First-principles data

SnGe₄C [I-4m2, tetragonal]
functional: PBEsol
lowest ω_opt(Γ) (< 0 if imaginary): 46.28 cm-1

K₃Mg(CO₃)(PO₄) [Pmmn, orthorhombic]
functional: r²SCAN shifted to the HSE06 gap
direct optical absorption onset E_onset at 1 μm⁻¹: 7.75 eV
computed onset–gap separation (E_onset − E_gap): 1.17 eV
direct optical absorption onset E_onset at 10 μm⁻¹: 8.38 eV
α at 589 nm (direct transitions only): 0.00 per μm
ideal PCE at 0.5 μm absorber thickness (direct transitions only): 0.0 %

Li₃Ca₂PtO₆ [C2/m, monoclinic]
functional: r2SCAN
Curie temperature (Tc): 31 K
mean-field transition temperature TMF: 40 K
paramagnetic Curie–Weiss temperature: 40 K
magnon bandwidth: 36 meV

Ca₃Ir₂Al₂ [Pbcm, orthorhombic]
functional: r2SCAN
formation energy: -0.62 eV/atom